Calculated properties

DFT-PBEsol predicts that Ga2InAs3 (space group I-4m2, tetragonal) has a unit cell volume of 293.6 Å³ and a number of atoms in the cell of 12.
r2SCANh predicts that Ac2La2N2Te3 (space group C2/m, monoclinic) has a unit cell volume of 550.1 Å³ and a number of formula units Z of 2.
DFT-r2SCAN predicts that Mo7Ta (space group Pmmm, orthorhombic) has a unit cell volume of 127.3 Å³, a number of atoms in the cell of 8 and a volume per atom of 15.91 Å³.
r2SCAN+rVV10 gives Au5Cs7O2 (space group Immm, orthorhombic) a unit cell volume of 954.8 Å³ and a number of atoms in the cell of 28.
DFT-PBEsol predicts that FeYC (space group P4/nmm, tetragonal) has a unit cell volume (6 atoms) of 86.09 Å³.
r2SCAN+rVV10 predicts that K2SnBr6 (space group R-3) has a unit cell volume (hexagonal axes, 27 atoms) of 863.7 Å³ and a volume per atom of 31.99 Å³.
HISS gives GaZrSi (space group P-6m2, hexagonal) a unit cell volume (Z = 1) of 50.71 Å³ and a volume per atom of 16.90 Å³.
DFT-r2SCAN predicts that PtK2As2 (space group Cmcm, orthorhombic) has a unit cell volume (Z = 4) of 562.8 Å³.
EAM (force field) gives PdFe4Ti (space group F-43m, cubic) a unit cell volume (Z = 4) of 313.5 Å³.
DFT (LDA) gives BaCuSF (barium copper sulfide fluoride) (space group P4/nmm, tetragonal) a unit cell volume of 141.0 Å³, a number of formula units Z of 2 and a volume per atom of 17.62 Å³.
DFT-r2SCAN gives Zr3ScS4 (space group Pm-3m) a unit cell volume of 142.1 Å³ and a number of atoms in the cell of 8.
PET-OMat-S (machine-learned potential) gives NbTaO5 (space group Pm, monoclinic) a unit cell volume of 100.0 Å³ and a number of formula units Z of 1.
DFT-r2SCAN predicts that CoCu2GeSe4 (space group I-42m, tetragonal) has a unit cell volume (Z = 2) of 340.9 Å³.
r2SCAN+rVV10 gives PuSe2Br2 (space group P-1, triclinic) a unit cell volume of 307.6 Å³ and a number of atoms in the cell of 10.
DFT-PBEsol predicts that B1 yttrium monoselenide has a unit cell volume (Z = 4) of 184.2 Å³.
DFT (LDA) predicts that fluorite titanium(IV) oxide (space group Fm-3m, cubic) has a unit cell volume (Z = 4) of 106.6 Å³.
PBE+D3(BJ) predicts that BiSbS3 (space group P21/m, monoclinic) has a unit cell volume of 247.8 Å³ and a number of formula units Z of 2.
optB88-vdW gives Pt2LaCaAs2 (space group P-3m1, trigonal) a unit cell volume (6 atoms) of 135.1 Å³.
MACE-MPA-0 (machine-learned potential) predicts that Co2NiCu2 (space group I4mm) has a unit cell volume of 113.9 Å³ and a number of formula units Z of 2.
DFT-r2SCAN gives CdLiSb (space group P63mc, hexagonal) a unit cell volume of 147.2 Å³ and a number of atoms in the cell of 6.
DFT-PBEsol predicts that ordered Mg0.5Zn0.5O (space group C2/m, monoclinic) (remark: doubtful: it relaxed to a cell whose proportions differ from the given one's by over 8%) has a unit cell volume (8 atoms) of 76.34 Å³ and a volume per atom of 9.542 Å³.
PET-OMat-S (machine-learned potential) gives zincblende indium monoantimonide a unit cell volume of 291.9 Å³ and a number of formula units Z of 4.
PET-OMAD-S (machine-learned potential) gives wurtzite aluminium antimonide a unit cell volume (Z = 2) of 116.5 Å³.
DFT-PBEsol predicts that Ni3Co4Al (space group P4/mmm) has a unit cell volume (Z = 1) of 85.43 Å³ and a volume per atom of 10.68 Å³.
DFT-PBEsol predicts that NbLiS2 (space group P-6m2, hexagonal) has a unit cell volume of 249.6 Å³, a number of atoms in the cell of 16 and a volume per atom of 15.60 Å³.
MACE-MPA-0 (machine-learned potential) predicts that PbHfMg2 (space group P4/mmm, tetragonal) has a unit cell volume (Z = 1) of 88.48 Å³ and a volume per atom of 22.12 Å³.
DFT-r2SCAN gives MoTiSi2 (space group Pmm2, orthorhombic) a unit cell volume of 58.05 Å³ and a number of atoms in the cell of 4.
DFT-r2SCAN predicts that Pb3Zr5 (space group P63/mcm, hexagonal) has a unit cell volume of 378.1 Å³, a number of formula units Z of 2 and a volume per atom of 23.63 Å³.
DFT-HSE06 gives Mg2HgS2Te (space group P3m1, trigonal) a unit cell volume of 160.5 Å³, a number of formula units Z of 1 and a volume per atom of 26.75 Å³.
DFT-r2SCAN gives AgCuCdSiTe4 (space group I-4) a unit cell volume of 474.9 Å³ and a number of formula units Z of 2.
SevenNet-0+D3(BJ) (machine-learned potential) predicts that Sn2RbKO3 (space group R-3m, rhombohedral) has a unit cell volume (hexagonal axes) of 467.9 Å³ and a number of atoms in the cell of 21.
DFT (LDA) predicts that ordered W0.5Mo0.5S2 (space group P-6m2, hexagonal) has a unit cell volume of 101.1 Å³ and a number of atoms in the cell of 6.